Compound	Space group	Theory	Remark	Result
CdMgTeSe	Cc, No. 9	r²SCAN and r²SCAN+rVV10	signs depend on the cell's orientation	Pockels coefficient r31 0.17 pm/V; Pockels coefficient r62 0.13 pm/V; Pockels coefficient r21 -0.05 pm/V; Pockels coefficient r33 0.05 pm/V
SnAu2BaSe3S	P1, No. 1	r²SCAN and r²SCAN+rVV10	signs depend on the cell's orientation	Pockels coefficient r11 -5.55 pm/V; Pockels coefficient r13 -3.12 pm/V; Pockels coefficient r22 -2.91 pm/V; Pockels coefficient r43 2.32 pm/V; Pockels coefficient r32 1.97 pm/V; Pockels coefficient r31 1.67 pm/V
CaCl2·6H2O	P321, No. 150	r²SCAN and r²SCAN+rVV10	signs depend on the cell's orientation	Pockels coefficient r41 -0.85 pm/V; Pockels coefficient r11 -0.66 pm/V
lithium orthotantalate	Pmn21, No. 31	DFT-r2SCAN	signs depend on the cell's orientation	Pockels coefficient r33 1.26 pm/V; Pockels coefficient r13 0.49 pm/V; Pockels coefficient r51 0.38 pm/V; Pockels coefficient r42 0.35 pm/V; Pockels coefficient r23 0.16 pm/V
TlNaF4	P3121, No. 152	DFT-r2SCAN	signs depend on the cell's orientation	Pockels coefficient r11 -0.06 pm/V; Pockels coefficient r41 0.05 pm/V
AgCuAl2Te4	I-42m	r²SCAN and r²SCAN+rVV10	signs depend on the cell's orientation	Pockels coefficient r63 2.35 pm/V; Pockels coefficient r41 2.33 pm/V
TiHf7O16	P1, No. 1	DFT-r2SCAN	signs depend on the cell's orientation	Pockels coefficient r22 2.07 pm/V; Pockels coefficient r43 1.88 pm/V; Pockels coefficient r33 -1.64 pm/V; Pockels coefficient r13 0.94 pm/V; Pockels coefficient r53 -0.86 pm/V; Pockels coefficient r12 -0.57 pm/V
C4H14Cl2NO8Sm	P21, No. 4	r²SCAN and r²SCAN+rVV10	signs depend on the cell's orientation	Pockels coefficient r22 -0.95 pm/V; Pockels coefficient r61 0.71 pm/V; Pockels coefficient r63 0.46 pm/V; Pockels coefficient r43 -0.33 pm/V; Pockels coefficient r32 0.30 pm/V; Pockels coefficient r52 0.22 pm/V
AlScZn3O6	R3m, No. 160	DFT-r2SCAN	signs depend on the cell's orientation	Pockels coefficient r13 -0.39 pm/V; Pockels coefficient r51 -0.27 pm/V; Pockels coefficient r22 -0.26 pm/V; Pockels coefficient r33 -0.16 pm/V